compound & symmetry & case & measured & method & remark & result \\
\hline
NdFe3(BO3)4 & R32 & at 600 K & - & r2SCAN+U & - & phononic part of the thermal conductivity 2.1 W/m-K; isotopically pure lattice thermal conductivity 2.1 W/m-K; lattice thermal conductivity including grain-boundary scattering (100 nm grains) 2.0 W/m-K; lattice thermal diffusivity α$_L$ 0.60 mm²/s; ρc_v 3.45 MJ/(m³ K); heat-capacity-weighted mean anharmonic linewidth relative to frequency (%) 5.2 \\
rhombohedral In$_2$Zn$_3$Te$_6$ & R3 & at 300 kelvin & - & r2SCAN+rVV10 & - & phononic part of the thermal conductivity 3.3 W/m-K; isotopically pure lattice thermal conductivity 3.4 W/m-K; lattice thermal conductivity including grain-boundary scattering (100 nm grains) 1.7 W/m-K; lattice thermal diffusivity α$_L$ 2.6 mm²/s; ρc_v 1.27 MJ/(m³ K); heat-capacity-weighted mean anharmonic linewidth relative to frequency (%) 1.5 \\
CuAu-I ordered InGaAs2 & P-4m2 & at 300 K & In0.5Ga0.5As (alloy, F-43m): thermal conductivity = 0.05 W/(cm K) (polycrystal, lattice part, minimum of the alloy series) & r2SCAN+rVV10 & - & phononic part of the thermal conductivity 21 W/m-K; isotopically pure lattice thermal conductivity 21 W/m-K; lattice thermal conductivity including grain-boundary scattering (100 nm grains) 8.3 W/m-K; lattice thermal diffusivity α$_L$ 14 mm²/s; ρc_v 1.55 MJ/(m³ K); heat-capacity-weighted mean anharmonic linewidth relative to frequency (%) 0.83 \\
Bi2MgPtO6 & P21/c & at 600 K & - & r2SCAN & - & phononic part of the thermal conductivity 2.3 W/m-K; isotopically pure lattice thermal conductivity 2.3 W/m-K; lattice thermal conductivity including grain-boundary scattering (100 nm grains) 1.9 W/m-K; lattice thermal diffusivity α$_L$ 0.73 mm²/s; ρc_v 3.10 MJ/(m³ K); heat-capacity-weighted mean anharmonic linewidth relative to frequency (%) 6.4 \\
tetragonal In$_2$GeSe & I$\bar{4}$2d & at 300 kelvin & - & r2SCAN+rVV10 & - & phononic part of the thermal conductivity 6.4 W/m-K; isotopically pure lattice thermal conductivity 6.5 W/m-K; lattice thermal conductivity including grain-boundary scattering (100 nm grains) 3.1 W/m-K; lattice thermal diffusivity α$_L$ 4.7 mm²/s; ρc_v 1.36 MJ/(m³ K); heat-capacity-weighted mean anharmonic linewidth relative to frequency (%) 1.6 \\
β-TiBr3 & P63/mcm & at 600 K & - & r2SCAN+U+rVV10 & - & phononic part of the thermal conductivity 1.6 W/m-K; isotopically pure lattice thermal conductivity 1.6 W/m-K; lattice thermal conductivity including grain-boundary scattering (100 nm grains) 1.4 W/m-K; lattice thermal diffusivity α$_L$ 1.1 mm²/s; ρc_v 1.41 MJ/(m³ K); heat-capacity-weighted mean anharmonic linewidth relative to frequency (%) 6.7 \\
rhombohedral AlCo$_5$O$_8$ & R$\bar{3}$m & at 600 kelvin & - & r2SCAN+U & - & phononic part of the thermal conductivity 22 W/m-K; isotopically pure lattice thermal conductivity 22 W/m-K; lattice thermal conductivity including grain-boundary scattering (100 nm grains) 13 W/m-K; lattice thermal diffusivity α$_L$ 5.5 mm²/s; ρc_v 3.95 MJ/(m³ K); heat-capacity-weighted mean anharmonic linewidth relative to frequency (%) 1.0 \\
ZrCuSiAs-type ZnLaAsO & - & at 300 kelvin & - & r2SCAN & - & phononic part of the thermal conductivity for heat flow along the crystallographic a axis 7.6 W/m-K; LTC along the b-axis 7.6 W/m-K; lattice thermal conductivity along [001] 3.2 W/m-K \\
ferroelectric monopotassium phosphate & - & at 300 kelvin & KH2PO4 (I-42d): thermal conductivity = 1.34 W/(m K) (in the basal plane, 319 K), thermal conductivity = 1.2139 W/(m K) (along c, 312 K) & r2SCAN & - & phononic part of the thermal conductivity for heat flow along the crystallographic a axis 2.0 W/m-K; lattice thermal conductivity along [001] 1.4 W/m-K \\
orthorhombic MgLa$_2$S$_4$ & Pnma & at 300 kelvin & - & r2SCAN+rVV10 & - & phononic part of the thermal conductivity 2.5 W/m-K; isotopically pure lattice thermal conductivity 2.5 W/m-K; lattice thermal conductivity including grain-boundary scattering (100 nm grains) 1.6 W/m-K; lattice thermal diffusivity α$_L$ 1.9 mm²/s; ρc_v 1.36 MJ/(m³ K); heat-capacity-weighted mean anharmonic linewidth relative to frequency (%) 1.9 \\
orthorhombic ordered BaTe$_{0.2}$Se$_{0.8}$ & Immm & at 300 kelvin & - & r2SCAN+rVV10 & - & phononic part of the thermal conductivity 4.9 W/m-K; isotopically pure lattice thermal conductivity 4.9 W/m-K; lattice thermal conductivity including grain-boundary scattering (100 nm grains) 3.2 W/m-K; lattice thermal diffusivity α$_L$ 4.5 mm²/s; ρc_v 1.08 MJ/(m³ K); heat-capacity-weighted mean anharmonic linewidth relative to frequency (%) 1.1 \\
ZnAlON & Pca21 & at 300 K & - & r2SCAN & - & phononic part of the thermal conductivity 20 W/m-K; isotopically pure lattice thermal conductivity 21 W/m-K; lattice thermal conductivity including grain-boundary scattering (100 nm grains) 11 W/m-K; lattice thermal diffusivity α$_L$ 8.1 mm²/s; ρc_v 2.42 MJ/(m³ K); heat-capacity-weighted mean anharmonic linewidth relative to frequency (%) 0.71 \\
orthorhombic Pd$_2$Ta & Immm & at 600 kelvin & - & r2SCAN & metallic, and in good metals electrons carry most of the heat; by r2SCAN, their part is 47 W/(m K) at 300 K; the lattice part leaves out scattering by electrons, so may be too high & phononic part of the thermal conductivity 5.0 W/m-K; isotopically pure lattice thermal conductivity 5.1 W/m-K; lattice thermal conductivity including grain-boundary scattering (100 nm grains) 4.3 W/m-K; lattice thermal diffusivity α$_L$ 1.9 mm²/s; ρc_v 2.64 MJ/(m³ K); heat-capacity-weighted mean anharmonic linewidth relative to frequency (%) 2.0 \\
orthorhombic CrZn$_2$N$_3$ & Cmc2$_1$ & at 600 kelvin & - & r2SCAN & - & phononic part of the thermal conductivity 10 W/m-K; isotopically pure lattice thermal conductivity 11 W/m-K; lattice thermal conductivity including grain-boundary scattering (100 nm grains) 5.5 W/m-K; lattice thermal diffusivity α$_L$ 3.1 mm²/s; ρc_v 3.38 MJ/(m³ K); heat-capacity-weighted mean anharmonic linewidth relative to frequency (%) 3.3 \\
rhombohedral Bi$_2$PbPo$_2$S$_2$ & R$\bar{3}$m & at 300 kelvin & - & r2SCAN+rVV10 & - & phononic part of the thermal conductivity 1.0 W/m-K; isotopically pure lattice thermal conductivity 1.0 W/m-K; lattice thermal conductivity including grain-boundary scattering (100 nm grains) 0.81 W/m-K; lattice thermal diffusivity α$_L$ 0.77 mm²/s; ρc_v 1.31 MJ/(m³ K); heat-capacity-weighted mean anharmonic linewidth relative to frequency (%) 7.7 \\
rhombohedral La$_2$H$_4$S & R$\bar{3}$m & at 600 kelvin & - & r2SCAN & - & phononic part of the thermal conductivity for heat flow along the crystallographic a axis 7.1 W/m-K; LTC along the b-axis 7.1 W/m-K; lattice thermal conductivity along [001] 4.5 W/m-K \\
monoclinic PtMgLa$_2$O$_6$ & P2$_1$/c & at 300 kelvin & - & r2SCAN & - & phononic part of the thermal conductivity for heat flow along the crystallographic a axis 5.5 W/m-K; LTC along the b-axis 4.3 W/m-K; lattice thermal conductivity along [001] 5.5 W/m-K \\
tetragonal niobium(V) oxybromide & P$\bar{4}$2$_1$m & at 300 kelvin & - & r2SCAN+rVV10 & - & phononic part of the thermal conductivity 2.1 W/m-K; isotopically pure lattice thermal conductivity 2.2 W/m-K; lattice thermal conductivity including grain-boundary scattering (100 nm grains) 1.9 W/m-K; lattice thermal diffusivity α$_L$ 1.5 mm²/s; ρc_v 1.44 MJ/(m³ K); heat-capacity-weighted mean anharmonic linewidth relative to frequency (%) 2.4 \\
rhombohedral HfSr$_4$O$_6$ & R$\bar{3}$c & at 600 kelvin & - & r2SCAN & - & phononic part of the thermal conductivity for heat flow along the crystallographic a axis 1.5 W/m-K; LTC along the b-axis 1.5 W/m-K; lattice thermal conductivity along [001] 2.1 W/m-K \\
ordered inverse spinel manganese orthotitanate & - & at 300 kelvin & - & r2SCAN+U & - & phononic part of the thermal conductivity 7.1 W/m-K; isotopically pure lattice thermal conductivity 7.1 W/m-K; lattice thermal conductivity including grain-boundary scattering (100 nm grains) 3.8 W/m-K; lattice thermal diffusivity α$_L$ 2.5 mm²/s; ρc_v 2.81 MJ/(m³ K); heat-capacity-weighted mean anharmonic linewidth relative to frequency (%) 3.1 \\
tetragonal V$_2$Cu$_2$BaO$_8$ & I$\bar{4}$2d & at 300 kelvin & - & r2SCAN & - & phononic part of the thermal conductivity for heat flow along the crystallographic a axis 1.3 W/m-K; LTC along the b-axis 1.3 W/m-K; lattice thermal conductivity along [001] 2.7 W/m-K \\
GaAlTe2 & P-6m2 & at 600 K & - & r2SCAN+rVV10 & - & phononic part of the thermal conductivity 5.8 W/m-K; isotopically pure lattice thermal conductivity 6.0 W/m-K; lattice thermal conductivity including grain-boundary scattering (100 nm grains) 3.7 W/m-K; lattice thermal diffusivity α$_L$ 4.4 mm²/s; ρc_v 1.32 MJ/(m³ K); heat-capacity-weighted mean anharmonic linewidth relative to frequency (%) 1.6 \\
orthorhombic Al$_2$FeTeO$_8$ & Cmmm & at 600 kelvin & - & r2SCAN+U & - & phononic part of the thermal conductivity 16 W/m-K; isotopically pure lattice thermal conductivity 17 W/m-K; lattice thermal conductivity including grain-boundary scattering (100 nm grains) 11 W/m-K; lattice thermal diffusivity α$_L$ 4.2 mm²/s; ρc_v 3.89 MJ/(m³ K); heat-capacity-weighted mean anharmonic linewidth relative to frequency (%) 1.6 \\
orthorhombic Fe$_2$RbS$_3$ & Cmcm & at 600 kelvin & - & r2SCAN & - & phononic part of the thermal conductivity for heat flow along the crystallographic a axis 0.33 W/m-K; LTC along the b-axis 0.23 W/m-K; lattice thermal conductivity along [001] 1.7 W/m-K \\